Simulation summary

crystal & symmetry & case & theory & remark & result & experiment \\
\hline
Al3As2Sb & Imm2, No. 44 & +4.5% biaxial strain in the (010) plane & r²SCAN & - & E_strained − E_unstrained 43.08 meV atom⁻¹; average in-plane stress (σ_xx + σ_yy)/2 (tensile > 0) 5.817 GPa & - \\
Fe5Hf2GeB2 & P4/mbm, No. 127 & - & r2SCAN + spin-orbit coupling & - & orbital moment of Hf for c-axis magnetisation -0.004 Bohr magnetons; m_orb(Hf) for M ∥ a -0.005 Bohr magnetons & - \\
Zn3IrY4 & P4/mmm, No. 123 & - & r²SCAN & - & reflectance (λ = 450 nm) 46 %; reflectance (λ = 550 nm) 43 %; reflectance (λ = 633 nm) 54 %; reflectance (λ = 650 nm) 55 % & - \\
SnZn2 & Imm2, No. 44 & - & r²SCAN & - & CIELAB lightness L* 89; colour parameter a* 0.00; CIELAB yellow-blue coordinate b* -1; C* value in CIELAB color space 1 & - \\
AlV2TiC2 & P63/mmc, No. 194 & - & r²SCAN & - & net magnetic moment μ 0.00 μ_B/atom & - \\
MoCo & P4/mmm & -1% biaxial strain in the (001) plane & LDA & - & frequency of the lowest Γ-point optical mode (negative values denote imaginary frequencies) 186.4 cm⁻¹ & - \\
BiMgCa2Sb & Cmc21, No. 36 & - & r2SCAN+rVV10 & - & largest phonon frequency in the Brillouin zone 288 cm⁻¹; maximum ω_LO(Γ) 273 cm⁻¹; phonon band center 138 cm⁻¹; Θ_D from the first moment of the phonon DOS 265 K; largest frequency gap in the phonon band structure 15 cm⁻¹; zero-point energy 25.7 meV atom⁻¹ & - \\
InGa2Al5P8 & Pm & neutral P vacancy (site 6 of 8), 32-atom cell & r²SCAN & - & mean radial displacement of the defect's first coordination shell (positive outward) -0.137 Å; largest displacement of a host atom 0.309 Å & - \\
K5Nb(CN)8 & I-4 & - & r²SCAN & - & dE_g/dP -13.8 meV/GPa; calculated volumetric deformation potential of the energy gap 0.36 eV; calculated V(∂E_g^dir/∂V) 0.14 eV; bulk modulus −V(∂P/∂V) 25.8 GPa & - \\
CrTiAs2 & P-3m1, No. 164 & - & r²SCAN & - & net magnetic moment μ 0.00 μ_B/atom & - \\
CrCaCs2I6 & C2/m, No. 12 & - & r2SCAN+U+rVV10 & - & hull distance 12 meV atom⁻¹; theoretical density 4.41 g/cm³; E_form (SOC) -1.441 eV/atom & - \\
HfZrNiAs & P21/m & - & r²SCAN & - & avg. Bader charge (Hf) 1.55 e; avg. Bader charge (Zr) 1.44 e; avg. Bader charge (Ni) -1.43 e; avg. Bader charge (As) -1.56 e & - \\
ZnGeP2O8 & C2/m, No. 12 & - & r²SCAN & - & high-frequency dielectric constant ε_∞ 3.05; ionic dielectric constant 9.44; n 1.75; optical anisotropy Δn 0.040; normal-incidence reflectivity from ε_∞ 0.074; clamped-ion polarisability 12.5 Å³ per formula unit & - \\
VNa3O3S & R3c, No. 161 & n-type conduction & HSE06 + spin-orbit coupling & The electrons are so heavy that they may hop rather than move in bands, which the calculation assumes & thermoelectric power (TEP) at 600 K with doping of 1e+18 per cubic centimetre -836 uV/K; thermoelectric power (TEP) at 600 K with doping of 1e+19 per cubic centimetre -638 uV/K; thermoelectric power (TEP) at 600 K with doping of 1e+20 per cubic centimetre -440 uV/K; thermoelectric power (TEP) at 600 K with doping of 1e+21 per cubic centimetre -241 uV/K & - \\
NiMgO2 & Pmmm, No. 47 & -1.5% uniaxial strain along [001] & PBEsol+U & - & net magnetic moment μ 0.00 μ_B/atom & - \\
B2 RuZr & - & - & r²SCAN & - & interband contribution to ε_2 at 3 eV 20; interband contribution to ε_2 at 5 eV 14 & - \\
zinc tantalate & P321, No. 150 & - & r²SCAN & - & high-frequency dielectric constant ε_∞ 5.19; ionic dielectric constant 35.1; n 2.28; optical anisotropy Δn 0.127; normal-incidence reflectivity from ε_∞ 0.152; clamped-ion polarisability 13.9 Å³ per formula unit & - \\
CrMo3 & Fm-3m, No. 225 & - & r²SCAN & - & real dielectric function ε_1(633 nm) 3.6; imaginary part of the dielectric constant at a wavelength of 633 nm 33 & - \\
BaCo4Sb2O12 & I4/m & - & r2SCAN+U & - & hull distance 7 meV atom⁻¹; theoretical density 6.29 g/cm³; E_form (SOC) -1.662 eV/atom & - \\
copper indium sulfide & C2/m, No. 12 & - & DD-r2SCANH & - & calculated electronic band gap 2.34 eV & CuInS2 (chalcopyrite, I-42d): band gap 1.55 eV \\
Ca2HfZrO6 & P42/n & - & r²SCAN & - & theoretical density 5.71 g/cm³; energy relative to competing phases 30 meV atom⁻¹; cohesion energy 6.92 eV/atom & - \\
AlGaZr & Pnma, No. 62 & neutral native Zr interstitial (Zr_i), 24-atom cell & MS1 & - & near-Fermi-level density of states (DOS, window half-width ≈ 0.4 eV) 0.431 states/eV per atom & - \\
InPtY4Ge4 & C2/m, No. 12 & - & r²SCAN & - & net μ_spin (SOC) 0.41 μB per formula unit & - \\
InAs1−xPx (x = 0.125)–InP heterointerface, strained to AlAs0.4375Sb0.5625 (001) & - & - & HSE06 + spin-orbit coupling & - & conduction band discontinuity ΔE_c (positive if higher in InP) 0.406 eV; valence band discontinuity ΔE_v (positive if higher in InAs0.875P0.125) 0.430 eV; calculated band gap of InAs0.875P0.125 0.440 eV; calculated band gap of InP 1.276 eV & - \\
BaGe2I6 & R-3m & - & rev-vdW-DF2 & doubtful: it includes the strain energy of another functional's geometry & heat of formation -1.09 eV/atom & - \\
Ga5In4 & I4/mmm, No. 139 & - & r²SCAN & - & electric field gradient V_zz at In 2.55 ×10²¹ V/m²; In quadrupolar asymmetry parameter η_Q 0.97; abs(C_Q) for In 47.6 MHz; highest ν_NQR(In) 7.29 MHz & - \\
Al2MnLi3O6 & P-1, No. 2 & - & r2SCAN+U & - & effective mass m_n* for electrons 12° away from [10−1] 1.7 m_0; effective mass m_n* for electrons 13° away from [101] 9.6 m_0; conduction-band effective mass at 7° to the b direction 15 m_0 & - \\
Sr4CaMg2 & R-3m & - & r²SCAN & - & volume-specific absorption cross-section σ_abs/V of a small sphere in H₂O (400–700 nm) 56 μm²/μm³; volume-specific absorption cross-section σ_abs/V of a small sphere in H₂O (700–1350 nm) 6.9 μm²/μm³ & - \\
4H-silicon carbide & - & carbon divacancy (V_C–V_C) & HSE06 & - & association energy (p-type limit, E_F = E_v, positive if bound) -1.39 eV; association energy (E_F = E_v + E_g/2, positive if bound) 1.22 eV; association energy (n-type limit, E_F = E_c, positive if bound) 1.12 eV; association energy (neutral defects, positive if bound) 1.66 eV & - \\
CeRbSeS & R3m, No. 160 & - & r2SCAN+rVV10 & - & net magnetic moment μ 0.25 μ_B/atom & - \\
La4SeS5 & Immm & - & r2SCAN+rVV10 and r2SCAN & - & wavenumber of the most intense infrared band 233 cm⁻¹; infrared intensity I_IR of the strongest IR-active phonon 1603 km/mol; total intensity of the IR-active modes 5462 km/mol; highest infrared-active longitudinal optical mode frequency 325 cm⁻¹ & - \\
PtCa2BaO5 & Immm, No. 71 & - & r²SCAN & has imaginary modes; without LO-TO splitting & maximum zone-center phonon frequency (no LO-TO splitting) 691 cm⁻¹ & - \\